Calculated properties

1. Na2MnSnO4 (sodium manganese tin oxide) [P2/m], opposite spins on successive (100) layers: HSE06 calculated VBM–CBM gap 1.7 eV
2. Ir-Ga compound IrGa [Pnma]: r2SCAN calculated VBM–CBM gap 0.0 eV
3. Si2N2O [Cmc21], Al on Si's site next to O on N's site: PBE0 binding energy for (Al_Si–O_N)• formed from Al_Si× + O_N• (isolated defects minus complex) 0.82 eV, binding energy for (Al_Si–O_N)× formed from Al_Si′ + O_N• (isolated defects minus complex) 1.55 eV
4. Ba3YFe2O8 [P-3m1]: r2SCAN+U 5p orbital population per Ba atom (occupied states) 5.9, EF-referenced center of mass of the occupied Ba 5p partial DOS -11.41 eV, 4d orbital population per Y atom (occupied states) 1.3, EF-referenced center of mass of the occupied Y 4d partial DOS -3.08 eV, 3d orbital population per Fe atom (occupied states) 5.7, EF-referenced center of mass of the occupied Fe 3d partial DOS -4.97 eV
5. AuAgCuIn3 [C2/m], (110) surface, 14.1 Å film: r2SCAN+SOC electron work function 4.2 eV
6. C6H14N2 [P21/c]: r2SCAN+rVV10 Bader volume averaged over C sites 7.9 Å^3, Bader volume averaged over H sites 6.7 Å^3, Bader volume averaged over N sites 11.3 Å^3
7. FeZnGe (iron zinc germanide) [Pmmm]: r2SCAN heat of formation 0.1 eV atom⁻¹
8. Ba-Ni-Zn compound Ba3Ni2Zn4 [C2/m]: r2SCAN CIELAB lightness L* 80, redness (a*) 1, b* value 2, chroma C* 3
9. Mg-Nb-Ru-Ir compound MgNbRuIr [F-43m]: r2SCAN volume per atom 15 Å3/atom
10. Sc3Ir7B2 (scandium iridium boride) [Cmmm]: r2SCAN Bader volume averaged over Sc sites 9.7 Å^3, Bader volume averaged over Ir sites 19.0 Å^3, Bader volume averaged over B sites 5.4 Å^3
11. NiCuAl2 [Fm-3m]: HSE12s calculated VBM–CBM gap 0.0 eV
12. Sc-Zr-Al compound Sc2ZrAl2 [Cmcm]: r2SCAN net spin moment 0.0 Bohr magnetons per atom
13. Y3MgO [Pm-3m]: r2SCAN bulk modulus B0 74 GPa
14. C8H7NO2 [P21]: HSE06+D3 length of lattice vector a 4.324 Å, cell parameter along the b axis 6.905 Å, unit cell dimension c 11.76 Å, crystallographic density Dx 1.421 g cm⁻³, mean nearest-neighbor separation 1.130 Å, cell angle beta (conventional cell) 97.01 degrees
15. PuTl2O2F4 [C2/m]: r2SCAN shifted to the HSE06 gap refractive index n (λ → ∞) 1.86, optical dielectric constant 3.47, index of refraction at 589 nm 1.90, Δn (long-wavelength limit) 0.194, double refraction for 589 nm light 0.198, Abbe number 30
16. ordered Ba0.5Ca1.5Si5O3N6 [P1], holes: HSE06 with spin–orbit coupling absolute Seebeck coefficient S(T = 600 K) at doping level N = 1e+18 cm⁻³ 678 uV/K, absolute Seebeck coefficient S(T = 600 K) at doping level N = 1e+19 cm⁻³ 480 uV/K, absolute Seebeck coefficient S(T = 600 K) at doping level N = 1e+20 cm⁻³ 284 uV/K, absolute Seebeck coefficient S(T = 600 K) at doping level N = 1e+21 cm⁻³ 105 uV/K